Simulation summary

Formula  Space group  Case  Theory  (1+/0) thermodynamic transition level above the valence band edge [eV]  (1+/0) thermodynamic transition level below the conduction band edge [eV]  (0/1-) thermodynamic transition level above the valence band edge [eV]  (0/1-) thermodynamic transition level below the conduction band edge [eV]
GeNa4O4  P-1, triclinic  antimony substitutional on germanium  DD-RSH-CAM  5.50  1.88  5.58  1.80